Calculated properties

A magnesium monovacancy in ordered Mg0.5Zn0.5Te (I-42d, no. 122) (in the growth that favours it most) was studied in r2SCAN+rVV10 with HSE06 band edges (remark: further charges may be stable), where its E_form at the VBM (q = +2) equals 1.50 eV, its E_form at the VBM (q = 0) equals 2.16 eV, its E_form at the VBM (q = -1) equals 2.48 eV and its E_form at the VBM (q = -2) equals 3.61 eV.

Mn2O4H (Pm, no. 6) was studied in r2SCAN+U, where its volumetric mass density equals 4.62 g cm⁻³ and its ΔE vs. competing phases equals 3 meV atom⁻¹.

Bi7NdLa7IO32 (P1, no. 1) was studied in DFT-r2SCAN, where its volumetric mass density equals 7.51 g cm⁻³ and its ΔE vs. competing phases equals 46 meV atom⁻¹.

Within DFT-r2SCAN, Hg2Ca (P6/mmm, no. 191) is found to have a superconducting gap Δ of 0.049 meV, a London magnetic penetration depth of 46 nm, a coherence length of 2300 nm, an electronic specific heat coefficient γ including electron-phonon enhancement of 4.4 mJ/(K² mol of formula units), a density of states at the Fermi level for both spins of 0.42 per eV per atom and an intraband plasma frequency Ωp of 5.2 eV.

Within PET-MAD-S 1.6+D3(BJ) (machine-learned potential), ordered Zn0.25Hg0.75Te (P-43m, no. 215) (remark: without LO-TO splitting) is found to have a highest phonon wavenumber at q = 0 (without LO–TO splitting) of 174 cm^-1.

HfNa2O3 (C2/m, no. 12) was studied in G0W0 with spin-orbit coupling, where its calculated energy band gap equals 7.32 eV.

Within DFT-r2SCAN, GaAuLa (C2/m, no. 12) is found to have an Im ε_inter at ħω = 0.5 eV of 57, an Im ε_inter at ħω = 0.75 eV of 40, an Im ε_inter at ħω = 1 eV of 26, an Im ε_inter at ħω = 1.25 eV of 26, an Im ε_inter at ħω = 1.5 eV of 24 and an Im ε_inter at ħω = 2 eV of 18.

Mo2TiWSe7S (P1, no. 1) (close pair) was studied in r2SCAN+D3(BJ), where its DOS near EF (about ±0.4 eV) equals 0.327 states/eV per atom and its binding energy Eb of the defect pair (negative for attraction) equals 0.028 eV.

the Pb (110) surface (Fm-3m, no. 225) was studied in DFT-r2SCAN, where its work function Φ equals 3.78 eV. When Pb (fcc, Fm-3m) is measured, the work function is 4.25 eV (photoelectric emission).

SiGe4C (P3m1, no. 156) (at 1.5 GPa) was studied in GFN1-xTB (tight binding), where its lowest Γ-point phonon frequency excluding acoustic modes (imaginary reported as negative) equals 45.79 cm^-1.

Ba2Pt4Ga3Al (P-4m2) was studied in DFT-r2SCAN, where its Re εr at 633 nm wavelength equals -9.7 and its imaginary part of the dielectric function at 633 nm equals 14.

AgCu5P (P4/mmm, no. 123) was studied in DFT-PBEsol, where its DOS near EF (about ±0.2 eV) equals 0.338 states/eV per atom.

SrPdVO5 (P-1) was studied in DFT-HSE06, where its calculated minimum direct band gap equals 1.86 eV.

Cu2NiCoRu2Ti6 (I4mm, no. 107) was studied in DFT-HSE06, where its DOS near EF (about ±0.4 eV) equals 0.605 states/eV per atom and its highest zone-center phonon frequency of the computed cell equals 320.4 cm^-1.

Within DFT-r2SCAN, GaRh4La2Ge3 (P-4m2, no. 115) is found to have an intraband plasma frequency Ωp of 3.7 eV, a r.m.s. band velocity at the Fermi level of 0.40 ×10⁶ m/s, a density of states at the Fermi level for both spins of 0.63 per eV per atom, a λep of 0.85, an electron-phonon coupling parameter for transport of 0.90 and an energy below which phonons contribute 50% of the transport coupling constant λtr of 8.7 meV.

Within v2-sregTM, B2 IrTi is found to have a R at 589 nm of 44.76 %, a real part of the complex refractive index at 589 nm of 3.874, an extinction coefficient k at 589 nm of 2.073, a real part of the complex refractive index at 193 nm of 1.058 and an extinction coefficient k at 193 nm of 2.530.

Within PBEsol with spin–orbit coupling, TlSc3B (Pm-3m, no. 221) is found to have a superconducting gap Δ of 1.0 meV, a relative width of the superconducting gap distribution of 34 %, a London magnetic penetration depth of 110 nm, a coherence length of 24 nm, an electronic specific heat coefficient γ including electron-phonon enhancement of 24 mJ/(K² mol of formula units) and a density of states at the Fermi level for both spins of 1.18 per eV per atom.

Within DFT-r2SCAN, Np2PdBaS4 (Cmcm, no. 63) is found to have a cell volume per atom of 24.5 A^3/atom.

SeCl2 (P2_12_12_1, no. 19) was studied in DFT-HSE06, where its calculated minimum direct band gap equals 2.76 eV.

Within MPB, on r2SCAN+U with the gap of G0W0 from r2SCAN, monoclinic HfO2 (gap: G0W0) is found to have a shortest wavelength with anomalous dispersion in a waveguide of 482 nm.

Within DFT-r2SCAN, La5Cu6O4S7 (Imma) is found to have a PDOS(EF) of lanthanum 5d orbitals per eV per atom of La of 0.025, a PDOS(EF) of lanthanum 4f orbitals per eV per atom of La of 0.017, a PDOS(EF) of copper 3d orbitals per eV per atom of Cu of 0.36, a PDOS(EF) of oxygen 2p orbitals per eV per atom of O of 0.016 and a PDOS(EF) of sulfur 3p orbitals per eV per atom of S of 0.36.

Ni3Ge4 (C2/m) was studied in DFT-r2SCAN, where its Re εr at 633 nm wavelength equals 1.2 and its imaginary part of the dielectric function at 633 nm equals 23.

Within DFT-r2SCAN, HfV2B4 (Immm) is found to have an absorption cross section per unit volume of a small sphere in water from 400 to 700 nm of 14 μm²/μm³ and an absorption cross section per unit volume of a small sphere in water from 700 to 1350 nm of 4.6 μm²/μm³.

A copper monovacancy in SnCdCu2S4 (Pmn2_1, no. 31) was studied in r2SCAN with HSE06 band edges, where its ε(-/0) − Ev equals 0.07 eV and its Ec − ε(-/0) equals 1.06 eV.

AlPd5Co2S2 (I4/mmm, no. 139) (double counting: fixed, bands: pbesol, kelvin: 600) was studied in PBEsol+DMFT at 600 K with a fixed double counting, paramagnetic, where its Eg (DMFT, paramagnetic) equals 0.0 eV, its DMFT mass enhancement equals 1.59, its DMFT Sommerfeld coefficient per mole of formula units equals 37.4 mJ/(mol K²), its max. long-lived local moment mz (DMFT, PM phase) equals 0.53 Bohr magnetons and its maximum instantaneous local moment along a single axis (DMFT) equals 1.54 Bohr magnetons.

Within r2SCANh, AlAg2NaH6 (Fm-3m, no. 225) is found to have a calculated smallest valence-to-conduction band gap at the same k-point of 2.119 eV.

Within a fit to the RPA's screening (on r2SCAN's bands), ordered Hg0.25Cd0.75Te (P-43m, no. 215) is found to have a range-separation parameter of 1.12 Å⁻¹.

Within r2SCAN with spin–orbit coupling, orthorhombic SiP (Cmc2_1, no. 36) is found to have an undoped Seebeck coefficient α at 900 K (scattering rate ∝ DOS) of -307 uV/K.

CuNiS2 (Cmc21) was studied in DFT-r2SCAN, where its zz component of the Cu electric-field-gradient tensor in its principal axis system equals 9.05 ×10²¹ V/m², its asymmetry parameter η of the Cu EFG tensor equals 0.14, its size of the Cu NMR quadrupolar coupling CQ equals 48.1 MHz, its highest ν_NQR(Cu) equals 24.2 MHz, its zz component of the Ni electric-field-gradient tensor in its principal axis system equals -1.61 ×10²¹ V/m² and its asymmetry parameter η of the Ni EFG tensor equals 0.56.

SrK2P4O12 (I-4, no. 82) was studied in DFT-r2SCAN, where its effective mass of electrons equals 0.54 m0.

Within DFT-r2SCAN, Ti2ZnIn (I4/mmm) is found to have an average Bader volume per Ti atom of 13.2 Å³, an average Bader volume per Zn atom of 19.0 Å³ and an average Bader volume per In atom of 23.9 Å³.

a film of tetragonal TiAl(110) on cubic SrO(100) was studied in r2SCAN+rVV10 with HSE06 band edges (remark: this method failed a lab check: a barrier's change between two metals on one substrate), where its electron Schottky barrier equals 0.724 eV and its hole Schottky barrier equals 4.05 eV.